First-principles data

eta-Mn3N2 (I4/mmm) | r²SCAN | density: 6.05 g/cm3 | cohesive energy: 4.44 eV per atom | electronic density of states at the Fermi level N(EF): 0.281 per eV per atom
Tl6GeI10 (P-31c) | r2SCAN+rVV10 | net magnetization: 0.0 Bohr magnetons per atom
KYS2O8 (P-3m1) | HSE06 | cell volume per atom: 17 A^3/atom
BaK2OTe (Cmcm) | r²SCAN | net magnetization: 0.0 Bohr magnetons per atom
hexagonal diamond Si | PBEsol | calculated minimum vertical band gap: 0.965 eV; vs observed: Si (phase not stated): smallest direct gap 3.4 eV (4.2 K, at Γ point)
YZrAu2 (Fm-3m) | PBE | shear elastic modulus: 19 GPa | tensile modulus: 54 GPa
CsIBr (I4/mmm) | r²SCAN | density: 3.76 g/cm3 | ΔE vs. competing phases: 6 meV atom⁻¹ | cohesive energy: 2.46 eV per atom
Ga3CoYGe (I4mm) | r²SCAN | net magnetization: 0.0 Bohr magnetons per atom